DFT results

Within r2SCAN+U, MnLiSbO$_4$ [P4/nmm, tetragonal] is found to have a density of 5.04 g/cc. zinc blende ZnTe was studied in DFT-r2SCAN, where its density equals 5.61 g/cc, its decomposition energy (negative if stable) equals -402 meV atom⁻¹ and its cohesive energy (E$_{coh}$) equals 2.44 eV atom⁻¹. Experimentally, it has a density of 5.636 g/cm³ (zincblende) and a cohesive energy of 109 kcal/mol (ZnS type, atomization enthalpy at 298 K, thermochemical cycle). SnPb$_2$F$_6$ [Pm, monoclinic] was studied in DFT-r2SCAN, where its density equals 6.96 g/cc and its cohesive energy (E$_{coh}$) equals 4.04 eV atom⁻¹. Within DFT-r2SCAN, Mn$_4$O$_5$ [P2$_1$/m, monoclinic] is found to have a density of 4.93 g/cc, a decomposition energy (negative if stable) of 38 meV atom⁻¹ and a cohesive energy (E$_{coh}$) of 5.02 eV atom⁻¹. Within DFT-PBEsol, Y2CuSi3 [Imm2] is found to have a density of 4.96 g/cc and a Fermi-level density of states of 0.36 per eV per atom. Mn2TiReO6 [R3] was studied in r2SCAN+U, where its density equals 6.54 g/cc. Within r2SCAN+rVV10, tantalum dioxyfluoride (TaO$_2$F) [Pmma, orthorhombic] is found to have a density of 6.48 g/cc and a cohesive energy (E$_{coh}$) of 6.99 eV atom⁻¹. Fe$_4$Hf$_3$Ge$_4$ [Immm, orthorhombic] was studied in DFT (LDA), where its density equals 11.30 g/cc and its Fermi-level density of states equals 0.82 per eV per atom. tungsten trifluoride (WF$_3$) [Im$\bar{3}$, cubic] was studied in r2SCAN+U, where its density equals 6.42 g/cc and its decomposition energy (negative if stable) equals 13 meV atom⁻¹. Within DFT-r2SCAN, CaAs3 [P-1] is found to have a density of 4.69 g/cc, a decomposition energy (negative if stable) of -27 meV atom⁻¹, a cohesive energy (E$_{coh}$) of 3.35 eV atom⁻¹ and a Fermi-level density of states of 0.02 per eV per atom. Experiment gives it a density of 4.78 g/cm³ (CaP3 type, X-ray density, X-ray diffraction). V2O3 [C2/c] was studied in r2SCAN+U+rVV10, where its density equals 4.94 g/cc. Measurements on V2O3 (corundum, R-3c) find a density of 4.87 g/cm³ (given as specific gravity). Within DFT-PBE, BiTlF$_6$ [R$\bar{3}$, rhombohedral] is found to have a density of 5.75 g/cc, a decomposition energy (negative if stable) of 157 meV atom⁻¹ and a cohesive energy (E$_{coh}$) of 3.37 eV atom⁻¹. PdRbCs$_6$Te$_2$ [P1, triclinic] was studied in DFT-PBE, where its density equals 3.37 g/cc and its cohesive energy (E$_{coh}$) equals 1.94 eV atom⁻¹. ullmannite-type NiSbSe was studied in DFT-PBE, where its density equals 7.47 g/cc, its decomposition energy (negative if stable) equals -21 meV atom⁻¹, its cohesive energy (E$_{coh}$) equals 3.65 eV atom⁻¹ and its Fermi-level density of states equals 0.48 per eV per atom. Ta$_3$FeS$_6$ [P6$_3$22, hexagonal] was studied in DFT-PBE, where its density equals 7.88 g/cc, its decomposition energy (negative if stable) equals -5 meV atom⁻¹, its cohesive energy (E$_{coh}$) equals 5.77 eV atom⁻¹ and its Fermi-level density of states equals 0.14 per eV per atom. Within DFT-r2SCAN, HfAgGa [P-6m2] is found to have a density of 11.06 g/cc, a cohesive energy (E$_{coh}$) of 4.29 eV atom⁻¹ and a Fermi-level density of states of 0.46 per eV per atom.